Computed values

r²SCAN+rVV10 predicts that Sc$_{4}$TiVPt$_{6}$ (C2/m) (remark: another spin order may be lower) has a total spin moment of 3.01 μB per formula unit.